{"formula": "AgGaTeSe", "sg": "I2_12_12_1, no. 24", "xc": "DFT-PBEsol", "energy of mixing from AgGaTe2 and AgGaSe2 in the P-4m2 structure [meV/atom]": 7.182}